{"formula": "Sb2TeSe2", "sg": "R3m", "xc": "r2SCAN+rVV10", "E_f [eV atom⁻¹]": -0.23}
{"formula": "SrNi2Ir3", "sg": "P6/mmm", "xc": "DFT-r2SCAN", "E_f [eV atom⁻¹]": -0.16}
{"formula": "MgZnSnIrSbO8", "sg": "P2_1", "xc": "DFT-HSE06", "E_f [eV atom⁻¹]": -1.54}
{"formula": "Nb3HfV2GeSi2", "sg": "Amm2", "xc": "DFT-PBEsol", "E_f [eV atom⁻¹]": -0.52}
{"formula": "Y6PdSe2S3", "sg": "C2/m", "xc": "DFT-r2SCAN", "E_f [eV atom⁻¹]": -1.94}
{"formula": "BaMo0.5Zr0.5(PO4)2", "sg": "P-1", "case": "random substitutional alloy", "xc": "r2SCAN+U", "E_f [eV atom⁻¹]": -2.94}
{"formula": "hexagonal Laves phase LuRe2", "xc": "DFT-r2SCAN", "E_f [eV atom⁻¹]": -0.34}
{"formula": "TaV2Mo2Si10", "sg": "I4/mmm", "xc": "DFT-r2SCAN", "E_f [eV atom⁻¹]": -0.41}
{"formula": "Ca3Zn", "sg": "P-6m2", "xc": "DFT (LDA)", "E_f [eV atom⁻¹]": 0.00}
{"formula": "ZrPt2Se4Te2", "sg": "Cm", "xc": "r2SCAN+rVV10+SOC", "remark": "doubtful: it includes the strain energy of another functional's geometry", "E_f [eV atom⁻¹]": -0.70}
{"formula": "SrCoRuO5", "sg": "C2/c", "xc": "r2SCAN+U", "E_f [eV atom⁻¹]": -1.77}
{"formula": "3R-silver gallium oxide", "xc": "HSE06+D3", "E_f [eV atom⁻¹]": -1.31}
{"formula": "ZrTa2SiC4", "sg": "R3m", "xc": "DFT-PBEsol", "E_f [eV atom⁻¹]": -0.38}
{"formula": "Mg2CdZn2S5", "sg": "R3m", "xc": "DFT-PBEsol", "E_f [eV atom⁻¹]": -1.01}
{"formula": "YPd4Zn2Al", "sg": "R-3m", "xc": "DFT-r2SCAN", "E_f [eV atom⁻¹]": -0.74}
{"formula": "Cu2(NO3)4·5H2O", "sg": "C2/c", "xc": "r2SCAN+U+rVV10", "E_f [eV atom⁻¹]": -0.77}
{"formula": "AgMgIrF6", "sg": "P-31c", "xc": "DFT-r2SCAN", "E_f [eV atom⁻¹]": -2.20}
{"formula": "K2VCl6", "sg": "Pnnm", "xc": "r2SCAN+U+rVV10", "E_f [eV atom⁻¹]": -1.75}
{"formula": "TaMo3Se7Te", "sg": "P3m1", "xc": "SG4", "remark": "doubtful: it includes the strain energy of another functional's geometry", "E_f [eV atom⁻¹]": -0.69}
{"formula": "Ti2BN", "sg": "Cmcm", "xc": "DFT-r2SCAN", "E_f [eV atom⁻¹]": -1.45}
{"formula": "Rb4Au2ICl", "sg": "P2/m", "xc": "r2SCAN+rVV10", "E_f [eV atom⁻¹]": -1.05}
{"formula": "SrRhBi3", "sg": "Pmn2_1", "xc": "r2SCAN+rVV10", "E_f [eV atom⁻¹]": -0.46}
{"formula": "ScHfZn4", "sg": "Pmmm", "xc": "DFT-r2SCAN", "E_f [eV atom⁻¹]": -0.34}
{"formula": "strontium oxide (SrO)", "sg": "P6_3/mmc", "case": "hexagonal wurtzite as starting point", "xc": "RPA@r2SCAN", "E_f [eV atom⁻¹]": -2.94, "experimental value": "SrO (NaCl type, Fm-3m): formation enthalpy -592 kJ/mol (298 K)"}